r2SCAN+rVV10 predicts that a neutral missing Al atom (VAl) in chalcopyrite AgAlTe₂ (Al-rich chemical potentials) has a formation energy of 3.29 eV.

DFT (r2SCAN) gives a neutral missing Zn atom (VZn) in Y₂ZnS₄ (Pnma, No. 62) (Zn-rich chemical potentials) a formation energy of 4.29 eV.

DFT-LDA predicts that a neutral missing As atom (VAs) (site 3 of 4) in As₈Te₃ (C2/m, No. 12) (33-atom simulation cell, Te-rich chemical potentials) (remark: doubtful: it includes the strain energy of another functional's geometry) has a formation energy of 0.49 eV.

AM05 gives neutral Co on the Hf site (CoHf) in HfMnIr₂Co₂Al₂ (P4̄m2, No. 115) (32-atom supercell, referenced to the pure elements) (remark: doubtful: it includes the strain energy of another functional's geometry) a formation energy of 2.93 eV.